| Compound | Space group | Theory | Unit cell volume (Z = 2) [Å³] |
|---|---|---|---|
| HgCdMgS3 | #44 | PET-MAD-S 1.6 (machine-learned potential) | 296.3 |